{"formula": "triclinic Li1 Lu3 O5", "sg": "P-1", "xc": "r²SCAN", "density [g/cc]": 8.75, "E_hull (compound itself excluded from the hull) [meV/atom]": 62, "cohesion energy [eV per atom]": 6.69}
{"formula": "rhombohedral Bi1 Cs1 Li2", "sg": "R-3m", "xc": "r²SCAN", "density [g/cc]": 4.30, "E_hull (compound itself excluded from the hull) [meV/atom]": -20, "cohesion energy [eV per atom]": 2.15}
{"formula": "tetragonal Mn3 Sb2", "sg": "P4_2/nmc", "xc": "r²SCAN", "density [g/cc]": 5.31, "E_hull (compound itself excluded from the hull) [meV/atom]": 64, "cohesion energy [eV per atom]": 3.09}
{"formula": "monoclinic Ag1 Br1 H3 N1", "sg": "P2_1/m", "xc": "r²SCAN+D4", "density [g/cc]": 4.17, "E_hull (compound itself excluded from the hull) [meV/atom]": 57}
{"formula": "orthorhombic Mn2 Os1", "sg": "Cmcm", "xc": "r²SCAN", "density [g/cc]": 12.35, "cohesion energy [eV per atom]": 4.93, "electronic density of states at the Fermi level N(EF) [per eV per atom]": 0.721}
{"formula": "Na3LiSc2O4F2", "sg": "P3m1", "xc": "BEEF-vdW", "density [g/cc]": 3.16}
{"formula": "tetragonal H4 Sn1", "sg": "I4/mmm", "xc": "rev-vdW-DF2", "density [g/cc]": 4.48, "E_hull (compound itself excluded from the hull) [meV/atom]": 431, "electronic density of states at the Fermi level N(EF) [per eV per atom]": 0.10}
{"formula": "rhombohedral Na1 S2 Sc1", "sg": "R-3m", "xc": "r²SCAN+rVV10", "density [g/cc]": 2.76, "E_hull (compound itself excluded from the hull) [meV/atom]": -174, "cohesion energy [eV per atom]": 4.91}
{"formula": "trigonal As1 F4 La1 Mn2", "sg": "P3m1", "xc": "r²SCAN+U", "density [g/cc]": 4.70, "E_hull (compound itself excluded from the hull) [meV/atom]": 164}
{"formula": "tetragonal Br4 Na1 Y1", "sg": "I4_1/a", "xc": "optB86b-vdW", "density [g/cc]": 4.07}
{"formula": "Sc2CoCu", "sg": "Fm-3m", "xc": "r²SCAN+rVV10", "density [g/cc]": 5.46, "E_hull (compound itself excluded from the hull) [meV/atom]": 39, "cohesion energy [eV per atom]": 4.64, "electronic density of states at the Fermi level N(EF) [per eV per atom]": 0.52}
{"formula": "hexagonal Cd2 K2 Sb1 Sn1", "sg": "P-6m2", "xc": "r²SCAN", "density [g/cc]": 4.28, "cohesion energy [eV per atom]": 1.94, "electronic density of states at the Fermi level N(EF) [per eV per atom]": 0.239}
{"formula": "tetragonal F8 La1 Ta1", "sg": "P-42m", "xc": "r²SCAN", "density [g/cc]": 6.28, "cohesion energy [eV per atom]": 5.76}
{"formula": "pseudobrookite-type MgTi2O5", "xc": "r²SCAN+U", "density [g/cc]": 3.64, "E_hull (compound itself excluded from the hull) [meV/atom]": -1, "observed": "density 3.66 g/cm³ (theoretical full density)"}
{"formula": "orthorhombic B1 Ir1 Li1", "sg": "Fddd", "xc": "GGA-PBE", "density [g/cc]": 9.44, "E_hull (compound itself excluded from the hull) [meV/atom]": 63, "cohesion energy [eV per atom]": 5.52, "electronic density of states at the Fermi level N(EF) [per eV per atom]": 0.09}
{"formula": "rhombohedral C1 Mn1 N2", "sg": "R-3m", "xc": "r²SCAN", "density [g/cc]": 3.46, "cohesion energy [eV per atom]": 5.41}
{"formula": "orthorhombic Br4 Li2 Ni1", "sg": "Cmmm", "xc": "r²SCAN", "density [g/cc]": 4.13, "E_hull (compound itself excluded from the hull) [meV/atom]": 12, "cohesion energy [eV per atom]": 3.16}
{"formula": "Li2CdZnP2", "sg": "P3m1", "xc": "r²SCAN+rVV10", "density [g/cc]": 4.20, "E_hull (compound itself excluded from the hull) [meV/atom]": 70, "cohesion energy [eV per atom]": 2.75}
{"formula": "monoclinic Cl3 Co1", "sg": "C2/m", "case": "no spin", "xc": "r²SCAN+rVV10", "density [g/cc]": 3.43, "cohesion energy [eV per atom]": 3.18}
{"formula": "hexagonal Au1 Ca1 P1", "sg": "P6_3/mmc", "xc": "r²SCAN", "density [g/cc]": 7.13, "E_hull (compound itself excluded from the hull) [meV/atom]": -86, "cohesion energy [eV per atom]": 3.98, "electronic density of states at the Fermi level N(EF) [per eV per atom]": 0.053}
{"formula": "tetragonal As4 Mn1 Sn2 Zn1", "sg": "I-4", "xc": "r²SCAN", "density [g/cc]": 5.27, "E_hull (compound itself excluded from the hull) [meV/atom]": 20, "cohesion energy [eV per atom]": 3.08}
{"formula": "tetragonal Fe1 Na1 O2", "sg": "I-42d", "xc": "PBE+U", "density [g/cc]": 3.30, "observed": "Fe1 Na1 O2 (phase not stated): density 4.05 g/cm³"}
{"formula": "double perovskite Ca2FeWO6", "xc": "GGA-PBE", "density [g/cc]": 5.82, "E_hull (compound itself excluded from the hull) [meV/atom]": 50, "cohesion energy [eV per atom]": 5.96, "electronic density of states at the Fermi level N(EF) [per eV per atom]": 0.29}
{"formula": "orthorhombic Hf1 Si2", "sg": "Fddd", "xc": "GGA-PBE", "density [g/cc]": 8.018, "⟨dNN⟩ [angstrom]": 2.639, "a-axis length [angstrom]": 5.057, "cell parameter along the b axis [angstrom]": 8.631, "c-axis lattice parameter [angstrom]": 8.907, "average distance from the Hf site to its 10 nearest neighbors [angstrom]": 2.815, "observed": "Hf1 Si2 (C49, Cmcm): density 7.97 g/cm³"}
{"formula": "triclinic H3 In1 O4 Sr1", "sg": "P1", "xc": "GGA-PBEsol", "density [g/cc]": 4.35}
{"formula": "orthorhombic Na2 Se2 Zn1", "sg": "Ibam", "xc": "r²SCAN+rVV10", "density [g/cc]": 3.87, "E_hull (compound itself excluded from the hull) [meV/atom]": 8, "cohesion energy [eV per atom]": 2.97}
{"formula": "rhombohedral Be1 F6 Si1", "sg": "R-3", "xc": "r²SCAN", "density [g/cc]": 3.43, "cohesion energy [eV per atom]": 5.04}
{"formula": "beta-Ni2P2O7", "xc": "r²SCAN+U", "density [g/cc]": 4.18, "observed": "density 4.1698 g/cm³ (β, single crystal, 853 K, X-ray density, high-temperature Weissenberg X-ray)"}
{"formula": "rhombohedral F6 Mn1 Mo1", "sg": "R-3", "xc": "GGA-PBE", "density [g/cc]": 3.45, "E_hull (compound itself excluded from the hull) [meV/atom]": -40, "cohesion energy [eV per atom]": 4.55, "electronic density of states at the Fermi level N(EF) [per eV per atom]": 0.73}
{"formula": "NbMn2Fe4Ga6", "sg": "Immm", "xc": "r²SCAN", "density [g/cc]": 7.84, "E_hull (compound itself excluded from the hull) [meV/atom]": 49, "cohesion energy [eV per atom]": 3.91, "electronic density of states at the Fermi level N(EF) [per eV per atom]": 0.33}
{"formula": "monoclinic Cr2 O4 Rb1", "sg": "P2_1/m", "xc": "GGA-PBE", "density [g/cc]": 4.20, "E_hull (compound itself excluded from the hull) [meV/atom]": 25, "cohesion energy [eV per atom]": 5.01, "electronic density of states at the Fermi level N(EF) [per eV per atom]": 0.78}
{"formula": "hexagonal Cu3 Ti2 Zr2", "sg": "P6/mmm", "xc": "GGA-PBE", "density [g/cc]": 6.89, "E_hull (compound itself excluded from the hull) [meV/atom]": 27, "cohesion energy [eV per atom]": 4.92, "electronic density of states at the Fermi level N(EF) [per eV per atom]": 1.25}